1. HgCuLiSiS4 (I-4, tetragonal): r²SCAN+SOC conventional cell volume 316.5 Å³, number of formula units Z 2
2. CrB2 (chromium boride) (P6_3/mmc, hexagonal): r2SCAN conventional cell volume (Z = 4) 93.00 Å³
3. Pr4RuPt7 (R-3m): r2SCAN conventional cell volume (hexagonal axes) 702.4 Å³, number of formula units Z 3
4. Ga3ScN3As (P3m1, trigonal): HSE06 conventional cell volume (Z = 1) 116.9 Å³
5. LaRh2NiB (P4/mmm): r²SCAN+rVV10 conventional cell volume (Z = 1) 73.35 Å³, volume per atom 14.67 Å³
6. Mg2ZnGa8 (P4/mmm): r2SCAN conventional cell volume (11 atoms) 196.9 Å³
7. hcp Ar (P6_3/mmc, hexagonal): PET-MAD-S 1.6+D3(BJ) (machine-learned potential) conventional cell volume 74.09 Å³, number of atoms in the cell 2
8. TiNbSbO6 (P-1): r2SCAN conventional cell volume 221.9 Å³, number of atoms in the cell 18, volume per atom 12.33 Å³
9. Ga3Al2P3As2 (R3m): PET-OMAD-S (machine-learned potential) conventional cell volume (hexagonal axes, 30 atoms) 637.1 Å³
10. Cs2PdSe2 (cesium palladium selenide) (Immm, orthorhombic): SevenNet-l3i5+D3(BJ) (machine-learned potential) conventional cell volume 321.6 Å³, number of formula units Z 2
11. Ba2Ti5O9 (barium titanium oxide) (P4/mmm, tetragonal): r2SCAN conventional cell volume (Z = 1) 196.5 Å³, volume per atom 12.28 Å³
12. SiS2O8 (R-3, rhombohedral): r²SCAN+D4 conventional cell volume (hexagonal axes) 371.6 Å³, number of formula units Z 3
13. K2BF6 (Cm, monoclinic): r²SCAN+rVV10 conventional cell volume 252.4 Å³, number of formula units Z 2
14. Ga3InSb2As2 (P3m1, trigonal): AM05 conventional cell volume (8 atoms) 221.6 Å³
15. In3Ga2AlP6 (indium gallium aluminum phosphide) (P3m1, trigonal): PET-OMat-S (machine-learned potential) conventional cell volume 283.1 Å³, number of atoms in the cell 12
16. Nb3C (C2/m): r2SCAN conventional cell volume 484.5 Å³, number of formula units Z 8
17. Pa8Ni6In intermetallic (R-3, rhombohedral): HSE06 conventional cell volume (hexagonal axes) 878.4 Å³, number of atoms in the cell 45
18. Pb4SnS3Te2 (I4mm): LDA conventional cell volume (20 atoms) 558.3 Å³
19. Gd3MnGaS7 (P63): r2SCAN conventional cell volume 509.0 Å³, number of atoms in the cell 24
20. double perovskite MoNiBa2O6 (Fm-3m, cubic): r2SCAN conventional cell volume (Z = 4) 522.2 Å³
21. Sn5C4Si (Cm, monoclinic): PBEsol conventional cell volume (20 atoms) 355.5 Å³
22. BaYNO (P4/mmm): r2SCAN conventional cell volume (Z = 1) 72.40 Å³
23. Cd2Si2As3P (C2, monoclinic): r2SCAN conventional cell volume 371.5 Å³, number of formula units Z 2
24. Tl3TiBr7 (thallium titanium bromide) (Cm, monoclinic): r²SCAN+rVV10 conventional cell volume 742.5 Å³, number of formula units Z 2